Calculated properties

sylvanite (AgAuTe₄) was studied in r2SCAN+rVV10, where its unit-cell volume (12 atoms) equals 340.3 Å³.
Within PBE+D3(BJ), rhombohedral MgGeBr₆ (R3) is found to have a unit cell volume (hexagonal axes, Z = 3) of 679.7 Å³.
perovskite KMgF₃ was studied in rVV10, where its cell volume V (5 atoms) equals 64.65 Å³.
Within r2SCAN+U, triclinic Cs₃CoF₆ (P1̄) is found to have a cell volume V (Z = 2) of 406.6 Å³.
Ni3SiO5 (P21/m) was studied in r2SCAN+U, where its unit cell volume equals 681.1 Å³ and its number of formula units Z equals 8.
trigonal CaPb₂F₆ (P3̄m1) was studied in r2SCAN, where its cell volume (9 atoms) equals 144.4 Å³ and its volume per atom equals 16.04 Å³.
Zr3Os (I222) was studied in r2SCAN, where its cell volume equals 665.3 Å³ and its number of atoms in the cell equals 32.
tetragonal LaPdBiSb (P4/nmm) was studied in r2SCAN+SOC, where its conventional cell volume (8 atoms) equals 215.4 Å³ and its volume per atom equals 26.92 Å³.